DFT results

Calculations on SnMnTl2Br6 [R-3] with HSE06 hybrid DFT (remark: another spin order may be lower) yield a total magnetic moment of 5.0 μB per formula unit.
With r2SCAN meta-GGA, we obtain for Pb2TaHf3B6 [P3m1] a net magnetic moment of 0.00 μB per formula unit.
With WC, we obtain for CoNiNa2As2 [P-4m2] (remark: another spin order may be lower) a net moment of 1.78 μB/formula unit.
Calculations on CuGaMoO5 [P-1] with r2SCAN+rVV10 yield a total spin moment of 0.00 μB/formula unit.
With r2SCAN meta-GGA, we obtain for RuNi5 [Amm2] (remark: another spin order may be lower) a magnetic moment per formula unit of 4.79 μB.
With rev-vdW-DF2, we obtain for α-TiNI [Pmmn] a total spin moment of 0.00 μB/formula unit.
With r2SCAN+rVV10, we obtain for RuBa2Po6 [Fm-3m] a net moment of 0.00 μB/formula unit.
With r2SCAN meta-GGA, we obtain for Sc3TeSe [P21/m] a magnetic moment of 0.00 μB per formula unit.
With r2SCAN meta-GGA, we obtain for PtP2O6 [C2/c] a total magnetic moment of 0.00 μB/formula unit.
Calculations on PuGa3 [P63/mmc] with r2SCAN meta-GGA yield a magnetic moment per formula unit of 0.00 μB.
Calculations on FeCd2O3Cl [P4/nmm] with rev-vdW-DF2 (remark: another spin order may be lower) yield a magnetic moment of 4.13 μB per formula unit.
Calculations on VCrF6 [R-3] with PBEsol+U yield a total magnetic moment of 5.00 μB per formula unit.
With WC, we obtain for PtNiMnSc [F-43m] (remark: another spin order may be lower) a total spin moment of 4.47 μB per formula unit.
Calculations on Bi5SnY8 [I-4] with r2SCAN+rVV10 yield a net magnetic moment of 4.98 μB/formula unit.
With WC, we obtain for Fe2MnPt3Ni2 [Cmmm] (remark: another spin order may be lower) a total magnetic moment of 11.30 μB/formula unit.
Calculations on Fe2BaSi2N [I4/mmm] with r2SCAN+SOC (remark: another spin order may be lower) yield a total spin moment of 3.54 μB/formula unit.
With r2SCAN meta-GGA, we obtain for SnAu2Cs2 [I41/amd] a total magnetic moment per formula unit of 0.00 μB.
With r2SCAN meta-GGA, we obtain for Mn2YCaO6 [Pmn21] a total spin moment of 7.0 μB/formula unit.
Calculations on GaInTe2 [Pm] with HSE06+D3 yield a magnetic moment of 0.00 μB per formula unit.
With r2SCAN+rVV10, we obtain for Bi5Sn3Tb [P2/m] (remark: 4f moments left out) a net moment per formula unit of 0.00 μB.
Calculations on Rh6Pt3Se16 [P3m1] with r2SCAN+rVV10 yield a total spin moment per formula unit of 0.00 μB.
Calculations on ZrBiO4 [P-1] with HSE06 hybrid DFT yield a magnetic moment of 0.00 μB/formula unit.
Calculations on Mn2IrNi3Ga2 [P-4m2] with DFT-LDA yield a net magnetic moment of 7.38 μB/formula unit.
Calculations on BaCsAs [Pnma] with r2SCAN+rVV10 yield a magnetic moment of 0.00 μB/formula unit.
With r2SCAN+rVV10, we obtain for AuCd8Hg7Te8Se8 [P1] a magnetic moment of 0.00 μB per formula unit.
With r2SCAN+rVV10, we obtain for NaKCl2 [R-3m] a net magnetic moment of 0.00 μB per formula unit.
Calculations on Pd4FeNi4 [I4/mmm] with GGA-PBEsol (remark: another spin order may be lower) yield a magnetic moment of 7.00 μB/formula unit.
Calculations on CdCu2GeTe2Se2 [C2] with HSE06+D3 yield a magnetic moment of 0.00 μB per formula unit.
With r2SCAN meta-GGA, we obtain for Ni3Hf [Pm-3m] a net moment of 0.00 μB/formula unit.
Calculations on Cs3Au5Te4 [C2/m] with r2SCAN+rVV10 yield a magnetic moment per formula unit of 0.00 μB.
Calculations on GaCs3Te3 [P63/m] with r2SCAN meta-GGA yield a net magnetic moment of 0.00 μB per formula unit.
With r2SCAN meta-GGA, we obtain for VHg2MnF10 [P21/c] (remark: another spin order may be lower) a total magnetic moment of 6.01 μB per formula unit.